Simulation summary

HSE06 + spin-orbit coupling gives electrons in the conduction band of Cu2BeSiSe4 (space group I-42m) a thermopower at 600 K for a doping level of 1e+18 cm⁻³ of -542 uV/K, a thermopower at 600 K for a doping level of 1e+19 cm⁻³ of -346 uV/K, a thermopower at 600 K for a doping level of 1e+20 cm⁻³ of -168 uV/K and a thermopower at 600 K for a doping level of 1e+21 cm⁻³ of -77 uV/K.
r2SCAN + spin-orbit coupling gives holes in RbLi2(NH2)3 (space group Cmcm) a thermopower at 600 K for a doping level of 1e+18 cm⁻³ of 723 uV/K, a thermopower at 600 K for a doping level of 1e+19 cm⁻³ of 524 uV/K, a thermopower at 600 K for a doping level of 1e+20 cm⁻³ of 327 uV/K and a thermopower at 600 K for a doping level of 1e+21 cm⁻³ of 133 uV/K.
HSE06 + spin-orbit coupling gives electrons in Ba2SiSe3S (space group P21/m) a thermopower at 600 K for a doping level of 1e+18 cm⁻³ of -609 uV/K, a thermopower at 600 K for a doping level of 1e+19 cm⁻³ of -412 uV/K, a thermopower at 600 K for a doping level of 1e+20 cm⁻³ of -223 uV/K and a thermopower at 600 K for a doping level of 1e+21 cm⁻³ of -87 uV/K.
HSE06 + spin-orbit coupling gives electrons in the conduction band of Sr2Sc2O5 (space group P4/mmm) a thermopower at 600 K for a doping level of 1e+18 cm⁻³ of -550 uV/K, a thermopower at 600 K for a doping level of 1e+19 cm⁻³ of -353 uV/K, a thermopower at 600 K for a doping level of 1e+20 cm⁻³ of -168 uV/K and a thermopower at 600 K for a doping level of 1e+21 cm⁻³ of -47 uV/K.
r2SCAN + spin-orbit coupling predicts that electrons in the conduction band of Na2S2O8 (space group P-1) (remark: The electrons are so heavy that they may hop rather than move in bands, which the calculation assumes) has a thermopower at 600 K for a doping level of 1e+18 cm⁻³ of -800 uV/K, a thermopower at 600 K for a doping level of 1e+19 cm⁻³ of -602 uV/K, a thermopower at 600 K for a doping level of 1e+20 cm⁻³ of -403 uV/K and a thermopower at 600 K for a doping level of 1e+21 cm⁻³ of -199 uV/K.
HSE06 + spin-orbit coupling gives electrons in the conduction band of MoS2 (space group P6_3/mmc) a thermopower at 600 K for a doping level of 1e+18 cm⁻³ of -664 uV/K, a thermopower at 600 K for a doping level of 1e+19 cm⁻³ of -466 uV/K, a thermopower at 600 K for a doping level of 1e+20 cm⁻³ of -271 uV/K and a thermopower at 600 K for a doping level of 1e+21 cm⁻³ of -112 uV/K.
r2SCAN + spin-orbit coupling gives electrons in GaH2(BH4) (space group C2/c) a thermopower at 600 K for a doping level of 1e+18 cm⁻³ of -633 uV/K, a thermopower at 600 K for a doping level of 1e+19 cm⁻³ of -436 uV/K, a thermopower at 600 K for a doping level of 1e+20 cm⁻³ of -252 uV/K and a thermopower at 600 K for a doping level of 1e+21 cm⁻³ of -98 uV/K.
r2SCAN + spin-orbit coupling predicts that holes in Sr3MgPdO6 (space group R-3c) has a thermopower at 600 K for a doping level of 1e+18 cm⁻³ of 778 uV/K, a thermopower at 600 K for a doping level of 1e+19 cm⁻³ of 579 uV/K, a thermopower at 600 K for a doping level of 1e+20 cm⁻³ of 381 uV/K and a thermopower at 600 K for a doping level of 1e+21 cm⁻³ of 183 uV/K.
r2SCAN + spin-orbit coupling predicts that holes in La3CuGeS7 (space group P6_3) has a thermopower at 600 K for a doping level of 1e+18 cm⁻³ of 709 uV/K, a thermopower at 600 K for a doping level of 1e+19 cm⁻³ of 511 uV/K, a thermopower at 600 K for a doping level of 1e+20 cm⁻³ of 314 uV/K and a thermopower at 600 K for a doping level of 1e+21 cm⁻³ of 124 uV/K.
r2SCAN + spin-orbit coupling predicts that holes in BaHf(PO4)2 (space group P-3m1) (remark: The holes are so heavy that they may hop rather than move in bands, which the calculation assumes) has a thermopower at 600 K for a doping level of 1e+18 cm⁻³ of 863 uV/K, a thermopower at 600 K for a doping level of 1e+19 cm⁻³ of 665 uV/K, a thermopower at 600 K for a doping level of 1e+20 cm⁻³ of 466 uV/K and a thermopower at 600 K for a doping level of 1e+21 cm⁻³ of 268 uV/K.
r2SCAN + spin-orbit coupling gives holes in ZrRhSb (space group F-43m) (remark: The undoped crystal's own electrons and holes change the coefficient by 10 μV/K or more up to 10¹⁸ per cm³ at 900 K, and the second set's often at heavier doping and lower temperature too. Those values hang on the gap, and on giving electrons and holes the same relaxation time. HSE06 gives these bands a gap of 1.49 eV) a thermopower at 600 K for a doping level of 1e+18 cm⁻³ of 634 uV/K, a thermopower at 600 K for a doping level of 1e+19 cm⁻³ of 437 uV/K, a thermopower at 600 K for a doping level of 1e+20 cm⁻³ of 249 uV/K and a thermopower at 600 K for a doping level of 1e+21 cm⁻³ of 110 uV/K.
r2SCAN + spin-orbit coupling predicts that holes in SrCaAl2Si2N6 (space group P1) has a thermopower at 600 K for a doping level of 1e+18 cm⁻³ of 653 uV/K, a thermopower at 600 K for a doping level of 1e+19 cm⁻³ of 455 uV/K, a thermopower at 600 K for a doping level of 1e+20 cm⁻³ of 261 uV/K and a thermopower at 600 K for a doping level of 1e+21 cm⁻³ of 97 uV/K.